| formula | symmetry | theory | remark | result |
|---|---|---|---|---|
| V2O5 | P42/m | r2SCAN+U | - | magnetic moment 0.00 μB/formula unit |
| Th3Pd2Ge4 | C2/m | r²SCAN | - | magnetic moment 0.00 μB per formula unit |
| Au2AsS2 | C2/m | r2SCAN+rVV10 | - | magnetic moment per formula unit 0.00 μB |
| TmAgS2 | Pnma | r²SCAN | 4f moments left out | total magnetic moment 0.00 μB/formula unit |
| Fe5Si | Cmmm | r²SCAN | - | total spin moment 11.50 μB per formula unit |
| TiFeSb | Pnma | r²SCAN | - | magnetic moment 0.00 μB per formula unit |
| AlTaO4 | I41md | r²SCAN | - | total magnetic moment 0.00 μB per formula unit |
| Lu2Co3B6 | Cmmm | r²SCAN | - | magnetic moment 0.00 μB per formula unit |
| BaTiWO6 | P312 | r²SCAN | - | magnetic moment 0.00 μB per formula unit |
| Cu2TeSe2 | C2 | r2SCAN+rVV10 | - | magnetic moment per formula unit 0.00 μB |
| ReWS3Se | P3m1 | LAK | another spin order may be lower | magnetic moment per formula unit 1.00 μB |
| Ti5Nb2Mo5 | C2/m | r²SCAN | - | net moment 0.00 μB/formula unit |